## Ca3AlSb3 [Pnma]
HSE06 hybrid DFT results
calculated band gap: 0.81 eV
expt.: band gap 0.65 eV

## PaOCl [C2/m]
r2SCAN+rVV10 results
E_above_hull: 34 meV atom⁻¹
cohesive energy per atom: 6.56 eV/atom
volumetric mass density: 7.58 g cm⁻³
ΔH_f (incl. SOC): -2.877 eV/atom

## Ag8Ru8O27 [P1]
r2SCAN meta-GGA results
atomic volume: 11.7 Å³ per atom

## matlockite-type PbBrF
r2SCAN meta-GGA results
Pb 6s electron count per atom (filled states): 1.9
normalized first moment of the occupied Pb 6s projected density of states about the VBM: -5.90 eV
Pb 6p electron count per atom (filled states): 0.9
normalized first moment of the occupied Pb 6p projected density of states about the VBM: -3.14 eV
Br 4p electron count per atom (filled states): 5.4
normalized first moment of the occupied Br 4p projected density of states about the VBM: -1.24 eV

## monoclinic ZrO2 [P21/c], complex formed by niobium incorporated on the zirconium sublattice and carbon incorporated on the oxygen sublattice (Nb(Zr)–C(O))
HSE06 hybrid DFT results
binding energy E_b (positive = bound) for Fermi level in the middle of the gap: 0.12 eV
binding energy E_b (positive = bound) for Fermi level at the conduction band minimum: -0.41 eV
binding energy E_b (positive = bound) for neutral defects: 1.79 eV

## Rb2TaCl3F [Immm]
MACE-MPA-0 (machine-learned potential) results
remark: doubtful: it relaxed to a cell whose proportions differ from the given one's by over 8%
softest optical mode frequency at q = 0 (negative if unstable): 33.34 1/cm

## V2AuSn [I4/mmm]
r2SCAN meta-GGA results
d ln μ/d ln V of the magnetic moment μ: 1.28
inverse volume compressibility: 126 GPa

## ScNiIrSi2 [I-4m2]
r2SCAN meta-GGA results
magnetic moment: 0.00 μ_B/atom

## Mn2Ge2O7 [C2/m]
HSE06 hybrid DFT results
calculated minimum vertical gap between the valence and conduction bands: 2.02 eV

## Sr(OH)Cl [P63mc]
r2SCAN meta-GGA results
V_zz(Cl): 1.23 ×10²¹ V/m²
chlorine electric field gradient (EFG) asymmetry parameter: 0.00
absolute value of eQV_zz/h at the chlorine nucleus: 2.42 MHz
Cl NQR frequency ν_NQR (highest line): 1.21 MHz

## AlSbO4 [Cmmm], at a temperature of 300 K
r2SCAN meta-GGA results
κ_L along a: 48 W/(m K)
lattice contribution to the b-axis thermal conductivity: 28 W/(m K)
lattice thermal conductivity along the c axis: 58 W/(m K)

## Fe2MnSi [Fm-3m]
r2SCAN meta-GGA results
nearest-neighbour bond length d(Fe–Mn): 2.41 angstrom
nearest-neighbour bond length d(Fe–Si): 2.41 angstrom

## ScTaFeRu [P4mm]
r2SCAN meta-GGA results
Néel temperature T_N: 240 K
mean-field critical temperature: 312 K
T_CW: 263 K

## hexagonal La2O3 [P-3m1], N on O's site next to a vacancy of La
PBE0 results
remark: the host may rearrange around N_O–v_La(0)
donor level (+/0) above E_v: 2.87 eV
transition level (0/3−) above E_v: 3.10 eV

## Zr2Pd9Cu [P4/mmm]
r2SCAN meta-GGA results
unscreened Drude plasma energy: 3.72 eV
unscreened plasma energy (minimum over polarisation directions): 1.98 eV
lowest plasmon energy: 9.01 eV
solar absorptance of an opaque sample: 43 %
T_lum (film thickness 10 nm): 10 %
spectral width of the indefinite-permittivity range: 0.00 eV

## HfInN2 [P4/mmm]
RPA@r2SCAN results
formation energy referenced to the Fm-3m phases of HfN and InN: 193.8 meV atom⁻¹